{"compound": "CuO (copper monoxide)", "space_group": "I41/acd, No. 142", "method": "r2SCAN+U", "unit cell volume [Å³]": 311.0, "number of formula units Z": 16}
{"compound": "Ba4C2N4Br2ICl", "space_group": "P1", "method": "DFT (PBEsol)", "unit cell volume [Å³]": 365.1, "number of atoms in the cell": 14}
{"compound": "KNa2Sc2TiSe6", "space_group": "P-1, No. 2", "method": "DFT (r2SCAN)", "unit cell volume [Å³]": 562.1, "number of formula units Z": 2, "volume per atom [Å³]": 23.42}
{"compound": "Nb5N6", "space_group": "P63/mcm, No. 193", "method": "PET-OMat-S (machine-learned potential)", "unit cell volume (22 atoms) [Å³]": 250.6}
{"compound": "CoNiBe6", "space_group": "P4/mmm", "method": "DFT (r2SCAN)", "unit cell volume (Z = 1) [Å³]": 66.64}
{"compound": "MgHgSe2", "space_group": "Cm, No. 8", "method": "r2SCAN+rVV10", "unit cell volume [Å³]": 438.9, "number of atoms in the cell": 16}
{"compound": "Sr2Ti2Sb2OF2", "space_group": "I4/mmm, No. 139", "method": "PET-OMat-S (machine-learned potential)", "unit cell volume [Å³]": 364.3, "number of atoms in the cell": 18}
{"compound": "SrPdAu4", "space_group": "F-43m", "method": "DFT (PBEsol)", "unit cell volume [Å³]": 466.7, "number of atoms in the cell": 24, "volume per atom [Å³]": 19.44}
{"compound": "Sr2OS", "space_group": "R-3m", "method": "DFT-LDA", "unit cell volume (hexagonal axes) [Å³]": 248.9, "number of atoms in the cell": 12}
{"compound": "K10N3I", "space_group": "P-6m2", "method": "DFT (PBEsol)", "unit cell volume [Å³]": 506.9, "number of atoms in the cell": 14}
{"compound": "CoRhI6", "space_group": "R3, No. 146", "method": "r2SCAN+rVV10", "unit cell volume (hexagonal axes) [Å³]": 761.5, "number of atoms in the cell": 24}
{"compound": "Ga5In3P8", "space_group": "P3m1, No. 156", "method": "r2SCAN+rVV10", "unit cell volume [Å³]": 353.0, "number of formula units Z": 1}
{"compound": "RbAuF6", "space_group": "P42/mcm, No. 132", "method": "DFT (r2SCAN)", "unit cell volume [Å³]": 291.7, "number of atoms in the cell": 16}
{"compound": "Ca2VTeO6", "space_group": "C2/m, No. 12", "method": "DFT (PBE)", "unit cell volume [Å³]": 252.9, "number of formula units Z": 2}
{"compound": "GaAlP2", "space_group": "P-4m2, No. 115", "method": "DFT (PBEsol)", "unit cell volume [Å³]": 162.3, "number of atoms in the cell": 8, "volume per atom [Å³]": 20.29}
{"compound": "Ti2NbB6", "space_group": "R-3m, No. 166", "method": "DFT (r2SCAN)", "unit cell volume (hexagonal axes, Z = 3) [Å³]": 236.5}
{"compound": "hcp Cu", "space_group": "P63/mmc", "method": "DFT (PBE)", "unit cell volume [Å³]": 24.20, "number of atoms in the cell": 2, "volume per atom [Å³]": 12.10}
{"compound": "C4H8Cl2N8Zn", "space_group": "P-1, No. 2", "method": "r2SCAN+rVV10", "unit cell volume [Å³]": 532.2, "number of atoms in the cell": 46}
{"compound": "WTi3Mo2C6", "space_group": "C2/m, No. 12", "method": "DFT (r2SCAN)", "unit cell volume [Å³]": 244.3, "number of formula units Z": 2}
{"compound": "NbMo3S7Se", "space_group": "P3m1, No. 156", "method": "PBE+D3(BJ)", "unit cell volume [Å³]": 213.9, "number of atoms in the cell": 12}
{"compound": "MgTiN2", "space_group": "Cm, No. 8", "method": "DFT (r2SCAN)", "unit cell volume [Å³]": 78.24, "number of formula units Z": 2}
{"compound": "Y2SbSe", "space_group": "R-3m", "method": "PET-OMat-S (machine-learned potential)", "unit cell volume (hexagonal axes, 12 atoms) [Å³]": 323.5}
{"compound": "BAlN2", "space_group": "P-4m2, No. 115", "method": "SevenNet-0 (machine-learned potential)", "unit cell volume (Z = 1) [Å³]": 32.75, "volume per atom [Å³]": 8.188}
{"compound": "Ta3Ti", "space_group": "Cmmm", "method": "EAM (force field)", "unit cell volume (8 atoms) [Å³]": 143.9}
{"compound": "Ca5YGe3", "space_group": "Pnma, No. 62", "method": "DFT (r2SCAN)", "unit cell volume (36 atoms) [Å³]": 999.4, "volume per atom [Å³]": 27.76}
{"compound": "TiNbN2", "space_group": "P4/mmm, No. 123", "method": "DFT (r2SCAN)", "unit cell volume (Z = 1) [Å³]": 40.64}
{"compound": "In2Ga6Se7S", "space_group": "Cm, No. 8", "method": "PET-OMat-S+D3(BJ) (machine-learned potential)", "unit cell volume (32 atoms) [Å³]": 815.0}
{"compound": "RuPdIrSi6", "space_group": "P3m1", "method": "MACE-MPA-0 (machine-learned potential)", "unit cell volume (Z = 1) [Å³]": 141.8}
{"compound": "monoclinic KH2N", "space_group": "P21/m", "method": "DFT (PBE)", "unit cell volume (8 atoms) [Å³]": 111.7}
{"compound": "CsErCdTe3", "space_group": "Cmcm, No. 63", "method": "r2SCAN+rVV10", "unit cell volume [Å³]": 874.6, "number of atoms in the cell": 24, "volume per atom [Å³]": 36.44}
{"compound": "Ni3Ti-type TiPd3", "method": "r2SCAN0", "unit cell volume [Å³]": 231.7, "number of formula units Z": 4, "volume per atom [Å³]": 14.48}
{"compound": "GeTiO4", "space_group": "P63mc, No. 186", "method": "DFT (PBEsol)", "unit cell volume [Å³]": 271.5, "number of formula units Z": 2}